compound; space group; theory; result
Pt₂Cu₇; Immm; HSEsol; "unit-cell volume 222.8 Å³; number of formula units Z 2"
tiemannite (HgSe); -; r2SCAN+rVV10; unit-cell volume (8 atoms) 232.0 Å³
Mg₂Zn₃Se₃TeS; Cm; MACE-MPA-0+D3(BJ) (machine-learned potential); "cell volume 487.2 Å³; number of formula units Z 2"
Mg₃ScAg₄; Im3̄m; GGA-PBE; "volume of the conventional unit cell 306.2 Å³; number of atoms in the cell 16; volume per atom 19.14 Å³"
La₂AsSe; C2/c; GGA-PBEsol; "volume of the conventional unit cell (Z = 8) 893.5 Å³; volume per atom 27.92 Å³"
Sr₈P₅Te; I4̄; r2SCAN+rVV10; unit-cell volume (28 atoms) 813.4 Å³
BaAl₂ZrO₆; P4/mmm; rigid-ion Morse (force field); "unit cell volume (Z = 1) 105.6 Å³; volume per atom 10.56 Å³"
V₄WCr; P4/mmm; r²SCAN; cell volume (Z = 1) 79.92 Å³
PbSiN₂; I4̄2d; PET-MAD-S 1.6 (machine-learned potential); "unit cell volume 214.8 Å³; number of formula units Z 4; volume per atom 13.42 Å³"
NpPd7; Fm-3m; r²SCAN; "volume of the unit cell 516.2 Å³; number of formula units Z 4; volume per atom 16.13 Å³"
BaLaTi₂N₅; P4/mmm; SevenNet-l3i5 (machine-learned potential); "cell volume V 129.8 Å³; number of atoms in the cell 9"
Hf2BTe; R-3m; PET-OMat-S (machine-learned potential); cell volume (hexagonal axes, Z = 3) 227.0 Å³
ordered Hf₀.₅Ti₀.₅S₂; R3̄m; GGA-PBEsol; "unit cell volume (hexagonal axes) 304.2 Å³; number of atoms in the cell 18; volume per atom 16.90 Å³"
ordered Ti₀.₇₅Zr₀.₂₅Si; Pmmm; GGA-PBEsol; "conventional cell volume (8 atoms) 119.9 Å³; volume per atom 14.98 Å³"
K₂TlCl₃; Immm; PET-OMAD-S (machine-learned potential); "unit-cell volume 370.1 Å³; number of formula units Z 2; volume per atom 30.85 Å³"
Ca₄Cd₂As₂Te₃; P3̄m1; r2SCAN+rVV10; unit cell volume (Z = 1) 309.6 Å³
RbBiTi₂O₆; R3m; r2SCAN+rVV10; "unit cell volume (hexagonal axes) 379.8 Å³; number of formula units Z 3; volume per atom 12.66 Å³"
C₃₀H₁₂S₄; P1̄; r2SCAN+D3(BJ); unit cell volume (Z = 2) 1028 Å³
Ge₂Sb₂S₅; P3̄m1; rev-vdW-DF2; "unit cell volume 201.1 Å³; number of atoms in the cell 9"
SrCaAg₂P₂; P3̄m1; GGA-PBEsol; "volume of the unit cell 128.0 Å³; number of formula units Z 1; volume per atom 21.33 Å³"
SrLuCuS₃; Cmcm; r²SCAN; "cell volume (Z = 4) 505.2 Å³; volume per atom 21.05 Å³"
In₃BN₂P₂; P3m1; AM05; "unit cell volume 134.6 Å³; number of atoms in the cell 8"
CdTe; -; PET-OMat-S+D3(BJ) (machine-learned potential); unit cell volume (Z = 4) 277.9 Å³
Pb₂Sn₂S₃Se; R3̄m; PET-OMAD-S (machine-learned potential); "cell volume V (hexagonal axes) 608.5 Å³; number of formula units Z 3"